Computed values

GaAl4N5 (P3m1), temperature: 300, grain: 20 by Boltzmann equation in r2SCAN -> average lattice thermal conductivity at 300 K from the Boltzmann transport equation with r2SCAN 144.37 W/mK, lattice thermal conductivity along the least conductive direction at 300 K (BTE, r2SCAN) 58.02 W/mK, r2SCAN Boltzmann-transport lattice thermal conductivity anisotropy (highest/lowest direction) at 300 K 3.23, r2SCAN Boltzmann-equation mean phonon linewidth relative to frequency at 300 K 0.21 %, wave-like tunneling fraction of the lattice thermal conductivity at 300 K from the Boltzmann transport equation with r2SCAN 0.16 %, direction-averaged κ_L (r2SCAN, 300 K, 20 nm grains) 20.9 W/mK